At the DFT (r2SCAN) level, cubic Ba2Sr6RhPd (space group Fm-3m) shows an electrons outside the atoms per formula unit of 0.26.